Simulation summary

Task: estimate the DFT-LDA result for orthorhombic Fe₂PtNi (Cmmm) (remark: another spin order may be lower).
Answer: M_tot 6.31 μB per formula unit

Task: estimate the r2SCAN meta-GGA result for cubic Sr₂FeH₆ (Fm3̄m).
Answer: M_tot 0.00 μB per formula unit

Task: estimate the r2SCAN+rVV10 result for orthorhombic TlPdUSe₃ (Cmcm).
Answer: M_tot 0.00 μB per formula unit

Q: What does r2SCAN meta-GGA give for tetragonal La₂CrRh₃As₄ (P4̄m2)?
A: The M_tot is 3.01 μB per formula unit.

Q: What does r2SCANh give for MgZn2-type ScOs₂?
A: The M_tot is 0.41 μB per formula unit.

Q: What does r2SCAN meta-GGA give for ThSe (P-6m2)?
A: The M_tot is 0.00 μB per formula unit.

Q: What does r2SCAN meta-GGA give for Y2Ag2V3O10 (I4/mmm) (remark: another spin order may be lower)?
A: The M_tot is 2.50 μB per formula unit.

Q: What does r2SCAN+rVV10 give for monoclinic PbHg₅Cd₁₂Se₆S₁₂ (Cm)?
A: The M_tot is 0.00 μB per formula unit.

Task: estimate the r2SCAN meta-GGA result for rhombohedral NiZr₂N₂Se₂ (R3̄m).
Answer: M_tot 0.00 μB per formula unit

Q: What does r2SCAN meta-GGA give for orthorhombic VRhSi (Pnma)?
A: The M_tot is 0.00 μB per formula unit.

Q: What does r2SCAN meta-GGA give for rhombohedral Y₁₂ScMg₄₅ (R3m) (remark: the magnetic order is undecided)?
A: The M_tot is 1.30 μB per formula unit.

Task: estimate the DFT (PBE) result for rhombohedral MgHf₄OsRh₄ (R3̄m).
Answer: M_tot 0.00 μB per formula unit

Q: What does r2SCAN+rVV10 give for rhombohedral CaHf₄Se₈ (R3̄m)?
A: The M_tot is 0.00 μB per formula unit.

Q: What does r2SCAN+rVV10 give for orthorhombic CsTi₂ZnSb₅ (Cmmm)?
A: The M_tot is 0.00 μB per formula unit.

Q: What does r2SCAN+rVV10 give for Cs2Au2SnS4 (Fddd)?
A: The M_tot is 0.00 μB per formula unit.

Task: estimate the r2SCAN meta-GGA result for La2FeCoGe4 (Pm) (remark: another spin order may be lower).
Answer: M_tot 1.77 μB per formula unit